Crystal  Space group  Method  Result
CaPt$_{2}$Si$_{2}$  I4/mmm, tetragonal  DFT (r2SCAN)  energy above hull 82 meV/atom; cohesive energy 5.49 eV/atom; states at Fermi level 0.38 per eV per atom; unenhanced Sommerfeld coefficient 4.45 mJ/(mol K²); density 8.99 g/cm³; formation energy with spin-orbit coupling -0.921 eV/atom
Ra2YbMoO6  R-3m  r²SCAN+U  energy above hull 0.0 meV/atom; states at Fermi level 0.32 per eV per atom; unenhanced Sommerfeld coefficient 7.6 mJ/(mol K²); density 8.99 g/cm³; formation energy with spin-orbit coupling -2.943 eV/atom
Co$_{2}$VGe  Fm$\bar{3}$m, cubic  DFT (r2SCAN)  energy above hull 37 meV/atom; cohesive energy 4.74 eV/atom; states at Fermi level 0.73 per eV per atom; unenhanced Sommerfeld coefficient 6.88 mJ/(mol K²); density 8.55 g/cm³
Ca$_{2}$Ag$_{2}$Si  C2/c, monoclinic  DFT (r2SCAN)  energy above hull 63 meV/atom; cohesive energy 3.26 eV/atom; states at Fermi level 0.26 per eV per atom; unenhanced Sommerfeld coefficient 3.05 mJ/(mol K²); density 4.81 g/cm³